We ran r2SCAN on In2AsP(001) with a CoSi2 overlayer and found that its specific interface energy γi is 1.57 J m⁻².